SiGe [P4122] | PET-OMAD-S (machine-learned potential) | unit cell volume: 169.9 Å³ | number of atoms in the cell: 8 | volume per atom: 21.24 Å³
orthorhombic Cu3AsS3Se [Aem2] | PET-OMat-S (machine-learned potential) | unit cell volume: 621.9 Å³ | number of formula units Z: 4
orthorhombic Ca2InPN4 [Pmn21] | DFT-r2SCAN | unit cell volume: 229.0 Å³ | number of formula units Z: 2
rock-salt lead sulfide | B3LYP | unit cell volume: 224.3 Å³ | number of formula units Z: 4
perovskite samarium nickelate [Pnma] | DFT-r2SCAN | unit cell volume: 216.6 Å³ | number of formula units Z: 4 | volume per atom: 10.83 Å³
monoclinic Pb2NiV2O8 [P21/m] | PBE+U | unit cell volume: 403.8 Å³ | number of formula units Z: 2
monoclinic BiAs5S2Te7 [Cm] | r2SCAN+D3(BJ) | unit cell volume: 830.5 Å³ | number of atoms in the cell: 30
tetragonal CoNi2Zn [P4/mmm] | DFT-r2SCAN | unit cell volume (4 atoms): 45.36 Å³ | volume per atom: 11.34 Å³
hexagonal VP2 (vanadium diphosphide) [P6/mmm] | DFT-PBE | unit cell volume (Z = 1): 39.46 Å³
rhombohedral molybdenum disulfide | rev-vdW-DF2 | unit cell volume (hexagonal axes): 160.6 Å³ | number of formula units Z: 3 | volume per atom: 17.85 Å³
Ga4AlN2Sb3 [R3m] | DFT-PBEsol | unit cell volume (hexagonal axes, 30 atoms): 637.1 Å³ | volume per atom: 21.24 Å³
monoclinic CuP2 (copper diphosphide) [P21/c] | DFT-r2SCAN | unit cell volume: 191.8 Å³ | number of atoms in the cell: 12
anti-CdCl2-type diyttrium carbide | DFT (LDA) | unit cell volume (hexagonal axes): 193.5 Å³ | number of atoms in the cell: 9
rhombohedral Cd4SeTe3 [R3m] | DFT-PBEsol | unit cell volume (hexagonal axes): 784.0 Å³ | number of formula units Z: 3 | volume per atom: 32.67 Å³
RhVO4 [C2/m] | DFT-r2SCAN | unit cell volume (24 atoms): 245.3 Å³
Ga3AlN2As2 [Cm] | DFT (LDA) | unit cell volume (16 atoms): 256.8 Å³
hexagonal AuBiS2 [P-6m2] | DFT-PBEsol (remark: doubtful) | unit cell volume: 110.1 Å³ | number of atoms in the cell: 4
tetragonal ordered Ga0.5Al0.5Sb [P-4m2] | DFT (LDA) | unit cell volume: 113.9 Å³ | number of atoms in the cell: 4
tetragonal HfPdGe2 [P4/mmm] | DFT-r2SCAN | unit cell volume: 66.62 Å³ | number of atoms in the cell: 4
AlB2-type zirconium diboride [P6/mmm] | optB88-vdW | unit cell volume (Z = 1): 30.99 Å³
monoclinic LuYO4 [Cm] | DFT-r2SCAN | unit cell volume (Z = 2): 149.9 Å³
Ga3Al3AsP2Sb3 [P31m] | PBE+D3(BJ) | unit cell volume (12 atoms): 297.0 Å³
Hf2TiN3 [Immm] | DFT-PBEsol | unit cell volume: 129.5 Å³ | number of formula units Z: 2
triclinic Zr2S4Br3Cl [P1] | vdW-DF-C09 | unit cell volume: 247.6 Å³ | number of formula units Z: 1 | volume per atom: 24.76 Å³
cubic Mg3Ru2 [P4132] | DFT-r2SCAN | unit cell volume: 330.0 Å³ | number of formula units Z: 4 | volume per atom: 16.50 Å³
RaNb8O14 [Pbam] | DFT-r2SCAN | unit cell volume: 579.6 Å³ | number of atoms in the cell: 46 | volume per atom: 12.60 Å³
orthorhombic Na2Mg2CSe [Pmm2] | DFT-PBEsol | unit cell volume (Z = 1): 130.3 Å³
tetragonal CaB2Se4 [I4/m] | DFT-HSE06 | unit cell volume: 310.8 Å³ | number of atoms in the cell: 14
monoclinic SnGe5S6 [P2/m] | PET-OMat-S (machine-learned potential) | unit cell volume (Z = 1): 251.4 Å³
cubic NaOs2O6 [Fm-3m] | DFT-r2SCAN | unit cell volume (Z = 4): 432.0 Å³
orthorhombic Cr2FeIr [Pmmm] | DFT-r2SCAN | unit cell volume: 53.68 Å³ | number of atoms in the cell: 4 | volume per atom: 13.42 Å³
triclinic Ca12PdV7O32 [P1] | DFT-r2SCAN | unit cell volume (52 atoms): 655.7 Å³ | volume per atom: 12.61 Å³